Calculated properties

[r2SCAN+rVV10] Pm-3m PdCu3(111) on P63/mmc MoSe2(0001): shortest interatomic distance across the interface = 2.51 angstrom, interface dipole = 0.41 eV
[r2SCAN+rVV10] tetragonal Nb3Si2(110) deposited on tetragonal AgGaS2(101): shortest interatomic distance across the interface = 2.16 angstrom, interface dipole = -0.57 eV
[r2SCAN+rVV10] hexagonal Mg(0001) deposited on cubic InP(111)A, fit 2: shortest interatomic distance across the interface = 2.46 angstrom, interface dipole = -0.795 eV
[r2SCAN+rVV10] hexagonal Ho(10-11) deposited on orthorhombic P(010): shortest interatomic distance across the interface = 2.61 angstrom, interface dipole = -1.30 eV
[r2SCAN+rVV10] Pm-3m LaZn(110) on F-43m GaP(110): shortest interatomic distance across the interface = 2.67 angstrom, interface dipole = -1.39 eV
[r2SCAN+rVV10] tetragonal MoSi2(110) deposited on orthorhombic AgCuS(001): shortest interatomic distance across the interface = 2.31 angstrom, interface dipole = -0.90 eV
[r2SCAN+rVV10] cubic Ir(100) deposited on cubic Ag3PO4(100): shortest interatomic distance across the interface = 2.09 angstrom, interface dipole = 0.467 eV
[r2SCAN+rVV10] cubic ZrB12(100) deposited on CdSb-type ZnAs(100): shortest interatomic distance across the interface = 1.99 angstrom, interface dipole = -0.15 eV